formula & space group & case & functional & remark & result \\
\hline
Cu$_2$ZnSiTe$_2$Se$_2$ & P1 & - & PET-OMAD-S (machine-learned potential) & - & isotropic shear modulus μ (Hill approximation) 26.38 GPa; Young's modulus (Voigt–Reuss–Hill average) 69.37 GPa; maximum zone-centre vibrational frequency of the computational cell 386.2 1/cm; alloy formation enthalpy from the P1 parent compounds Cu$_2$ZnSiTe$_4$ and Cu$_2$ZnSiSe$_4$ 9.959 meV/atom; Poisson's ratio (Voigt–Reuss–Hill average) 0.315; longitudinal wave speed c$_L$ in a polycrystal 4.160 km/s \\
CdHgZn$_4$S$_4$Se$_2$ & Cm & - & DFT-PBEsol & - & isotropic shear modulus μ (Hill approximation) 25.85 GPa; Young's modulus (Voigt–Reuss–Hill average) 68.78 GPa; maximum zone-centre vibrational frequency of the computational cell 313.3 1/cm; alloy formation enthalpy from the Imm2 parent compounds HgZn$_2$S$_2$Se and CdZn$_2$S$_2$Se -0.252 meV/atom; Poisson's ratio (Voigt–Reuss–Hill average) 0.330; longitudinal wave speed c$_L$ in a polycrystal 4.335 km/s \\
Rh$_2$InSn$_3$ & Fmm2 & - & MACE-MPA-0 (machine-learned potential) & - & isotropic shear modulus μ (Hill approximation) 43.75 GPa; Young's modulus (Voigt–Reuss–Hill average) 114.6 GPa; maximum zone-centre vibrational frequency of the computational cell 164.6 1/cm; alloy formation enthalpy from the I4/mcm parent compounds RhSn$_2$ and RhIn$_2$ 6.731 meV/atom; Poisson's ratio (Voigt–Reuss–Hill average) 0.310; longitudinal wave speed c$_L$ in a polycrystal 4.126 km/s \\
Au$_2$HgGeS$_2$Te$_2$ & C2 & - & MACE-MPA-0 (machine-learned potential) & doubtful: it relaxed to a cell whose proportions differ from the given one's by over 8% & isotropic shear modulus μ (Hill approximation) 7.94 GPa; Young's modulus (Voigt–Reuss–Hill average) 21.32 GPa; Poisson's ratio (Voigt–Reuss–Hill average) 0.342; longitudinal wave speed c$_L$ in a polycrystal 2.193 km/s; v$_t$ (polycrystal) 1.074 km/s; θ$_D$^el 115.9 K \\
KCdInCl6 & P312 & - & DFT-r2SCAN & - & isotropic shear modulus μ (Hill approximation) 7.58 GPa; Young's modulus (Voigt–Reuss–Hill average) 20.02 GPa; single-crystal elastic constant C11 40.90 GPa; single-crystal elastic constant C12 21.73 GPa; single-crystal elastic constant C13 12.79 GPa \\
Ca$_2$Ir$_2$In & P4/mbm & - & PET-OMAD-S (machine-learned potential) & - & isotropic shear modulus μ (Hill approximation) 32.74 GPa; Young's modulus (Voigt–Reuss–Hill average) 87.62 GPa; single-crystal elastic constant C11 148.4 GPa; single-crystal elastic constant C12 99.71 GPa; single-crystal elastic constant C13 52.51 GPa; single-crystal elastic constant C33 123.7 GPa \\
Na$_2$ZnFeF$_6$ & Amm2 & 2 + 2 superlattice & MACE-MPA-0 (machine-learned potential) & - & isotropic shear modulus μ (Hill approximation) 21.99 GPa; Young's modulus (Voigt–Reuss–Hill average) 58.20 GPa; Poisson's ratio (Voigt–Reuss–Hill average) 0.323; longitudinal wave speed c$_L$ in a polycrystal 4.745 km/s; v$_t$ (polycrystal) 2.425 km/s; θ$_D$^el 348.6 K \\
AgH$_4$C$_2$N$_3$Se$_2$ & P2$_1$/c & - & SevenNet-0+D3(BJ) (machine-learned potential) & - & isotropic shear modulus μ (Hill approximation) 5.02 GPa; Young's modulus (Voigt–Reuss–Hill average) 13.77 GPa; Poisson's ratio (Voigt–Reuss–Hill average) 0.372 \\
Mg$_3$Rh$_3$In & R$\bar{3}$m & - & PET-OMat-S (machine-learned potential) & - & isotropic shear modulus μ (Hill approximation) 54.54 GPa; Young's modulus (Voigt–Reuss–Hill average) 138.7 GPa; single-crystal elastic constant C11 187.5 GPa; single-crystal elastic constant C12 69.58 GPa; single-crystal elastic constant C13 58.98 GPa; single-crystal elastic constant C33 162.4 GPa \\
Ti$_3$TaRu$_4$ & P4/mmm & - & PET-MAD-S 1.6 (machine-learned potential) & - & isotropic shear modulus μ (Hill approximation) 91.96 GPa; Young's modulus (Voigt–Reuss–Hill average) 231.4 GPa; single-crystal elastic constant C11 312.8 GPa; single-crystal elastic constant C12 73.40 GPa; single-crystal elastic constant C13 89.10 GPa; single-crystal elastic constant C33 306.7 GPa \\
SrCaMgTe3 & C2/c & - & PET-OMat-S (machine-learned potential) & - & isotropic shear modulus μ (Hill approximation) 21.66 GPa; Young's modulus (Voigt–Reuss–Hill average) 54.41 GPa; Poisson's ratio (Voigt–Reuss–Hill average) 0.256; longitudinal wave speed c$_L$ in a polycrystal 3.808 km/s; v$_t$ (polycrystal) 2.181 km/s; θ$_D$^el 226.1 K \\
NiCu$_5$Al$_4$ & Cm & - & PET-OMat-S (machine-learned potential) & - & isotropic shear modulus μ (Hill approximation) 50.50 GPa; Young's modulus (Voigt–Reuss–Hill average) 132.9 GPa; Poisson's ratio (Voigt–Reuss–Hill average) 0.316; longitudinal wave speed c$_L$ in a polycrystal 5.593 km/s; v$_t$ (polycrystal) 2.903 km/s; θ$_D$^el 407.0 K \\